With r²SCAN, we obtain for a (112̄1) slab of HfZr₂ [P6/mmm] a surface energy γ of 2.03 J/m².
Calculations on a 2D sheet of Mo₃SeS₅ [Cm] (1-layer) with LDA yield an energy of cleavage of 0.35 J/m².
Calculations on Ti₂CN [P4/mmm] (spin-restricted) with r²SCAN yield a bulk modulus of 282 GPa.
Calculations on GdCo₄B₄ [P4₂/n] with a learned potential, quasi-harmonic to first order, on a structure that the potential relaxed and DFT didn't yield an αL (directional avg., 300 K, ML potential) of 7.0 ×10⁻⁶ K⁻¹, a mean αL (ML potential, 300–1000 K) of 8.5 ×10⁻⁶ K⁻¹, a thermodynamic Grüneisen parameter at 300 K computed with a machine-learned interatomic potential of 1.43, a thermal pressure coefficient at 300 K from a machine-learning potential of 4.39 MPa/K, a linear thermal expansion coefficient along the a axis at 300 K from a machine-learning potential of 7.7 ×10⁻⁶ K⁻¹ and an αb (300 K, MLIP) of 7.7 ×10⁻⁶ K⁻¹.